DFT results

PBEsol gives LiScNiSi (space group F-43m) a cell volume V of 206.4 Å³ and a number of formula units Z of 4.
PBE gives Au7GeSi (space group P3m1) a cell volume V of 162.0 Å³ and a number of formula units Z of 1.
HSE06 gives Sn2AgCuN2O2 (space group Pm) a cell volume V of 140.1 Å³, a number of atoms in the cell of 8 and a volume per atom of 17.51 Å³.
r2SCAN gives Be2CdSe3 (space group Cc) a cell volume V (24 atoms) of 492.0 Å³.
r2SCAN predicts that WLuO2 (space group Fm-3m) has a cell volume V (Z = 4) of 183.7 Å³.
PBEsol gives Ni4YSi (space group Cmmm) a cell volume V (12 atoms) of 157.5 Å³.
SCAN+rVV10 predicts that InSnP (space group I4mm) has a cell volume V (6 atoms) of 138.3 Å³.
SevenNet-0 (machine-learned potential) predicts that AlInO3 (space group R-3) has a cell volume V (hexagonal axes, 30 atoms) of 326.5 Å³.
PBEsol predicts that AlIn3P2As2 (space group R3m) has a cell volume V (hexagonal axes) of 609.4 Å³ and a number of formula units Z of 3.
r2SCAN gives A15 AlMo3 (space group Pm-3n) a cell volume V of 121.0 Å³ and a number of formula units Z of 2.
HSE06 gives NiTa5 (space group P2/m) a cell volume V (Z = 1) of 100.9 Å³.
rVV10 gives Bi2ScS4 (space group R-3m) a cell volume V (hexagonal axes) of 513.2 Å³ and a number of atoms in the cell of 21.
r²SCANh predicts that Ti3GeO8 (space group C222) has a cell volume V (Z = 2) of 265.7 Å³.
r²SCAN+rVV10 predicts that C15H14ClN (space group Cc) has a cell volume V (Z = 4) of 1215 Å³ and a volume per atom of 9.800 Å³.
PET-OMat-S (machine-learned potential) predicts that TiTlAuAg2S4 (space group P-42m) has a cell volume V (Z = 1) of 235.7 Å³.
rev-vdW-DF2 gives RhAg2CsF6 (space group R-3) a cell volume V (hexagonal axes, Z = 3) of 536.2 Å³.